DFT results

At the DFT (PBEsol) level, a Cr_In center in chalcopyrite AIS (space group I-42d) (1 in 10) shows a total spin moment m_s of the cell of 2.926 μB and a largest local spin magnetic moment μ_spin of 2.517 μB.
According to BLYP, a Mo_V center in Cu3VS4 (space group I-42m) (1 in 4) (remark: doubtful: the moment doesn't fit the electron count, so bands are partly filled on this k-mesh) has a total spin moment m_s of the cell of 0.704 μB and a largest local spin magnetic moment μ_spin of 0.217 μB.
According to DFT (r2SCAN), a neutral V_Cd center (site 3 of 3) in MgCd3Te4 (space group Pm) (32-atom cell) (remark: doubtful: the moment doesn't fit the electron count, so bands are partly filled on this k-mesh) has a total spin moment m_s of the cell of 1.25 μB and a largest local spin magnetic moment μ_spin of 0.186 μB.
According to DFT-LDA, Si substituting for As in zircon-type ScAsO4 (space group I41/amd) (16.7% Si) has a total spin moment m_s of the cell of 0.997 μB and a largest local spin magnetic moment μ_spin of 0.155 μB.
At the rev-vdW-DF2 level, a S_Br center in HfVBr6 (space group P-31m) (1 in 18) shows a total spin moment m_s of the cell of 7.997 μB and a largest local spin magnetic moment μ_spin of 2.433 μB.
According to DFT-LDA, Ba12Sr3P2Te13 (space group Fmm2) (close pair) (remark: doubtful: the moment doesn't fit the electron count, so bands are partly filled on this k-mesh) has a total spin moment m_s of the cell of 1.034 μB and a largest local spin magnetic moment μ_spin of 0.640 μB.
According to DFT (PBEsol), Fe substituting for Al in AlSb (space group F-43m) (1 in 27) (remark: doubtful: the moment doesn't fit the electron count, so bands are partly filled on this k-mesh) has a total spin moment m_s of the cell of 4.25 μB and a largest local spin magnetic moment μ_spin of 3.156 μB.
According to DFT (r2SCAN), a Ge_Te center in NiAs-type magnesium telluride (1 in 24) has a total spin moment m_s of the cell of 2 μB and a largest local spin magnetic moment μ_spin of 0.742 μB.